scandium antimonide in P63/mmc
functional: revTPSS
volume of the conventional unit cell (4 atoms): 101.8 Å³

AgHg2InS4 in I-42m
functional: PET-MAD-S 1.6 (machine-learned potential)
volume of the conventional unit cell: 405.6 Å³
number of formula units Z: 2

AgGaZn2 in R3m
functional: DFT-PBEsol
volume of the conventional unit cell (hexagonal axes, 12 atoms): 186.7 Å³

BaCaHf2O6 in I-42m
functional: MACE-MPA-0 (machine-learned potential)
volume of the conventional unit cell: 279.9 Å³
number of atoms in the cell: 20
volume per atom: 14.00 Å³

Ir3Np in Pm-3m
functional: DFT-r2SCAN
volume of the conventional unit cell: 66.12 Å³
number of formula units Z: 1

YMn4B4 in P42/nmc
functional: DFT-r2SCAN
volume of the conventional unit cell: 193.3 Å³
number of formula units Z: 2

AuCu3-type LaPb3
functional: MACE-MPA-0 (machine-learned potential)
volume of the conventional unit cell: 121.9 Å³
number of formula units Z: 1

Ca3CoMnO6 in C2/c
functional: r2SCAN+U
volume of the conventional unit cell: 506.9 Å³
number of atoms in the cell: 44
volume per atom: 11.52 Å³